DFT-r2SCAN run on GdTbZn2As2O2 (P4mm) finished: volume of the conventional unit cell = 139.3 Å³, number of atoms in the cell = 8, volume per atom = 17.41 Å³
BEEF-vdW run on Sc2CrNi9 (P4/mmm) finished: volume of the conventional unit cell = 148.1 Å³, number of formula units Z = 1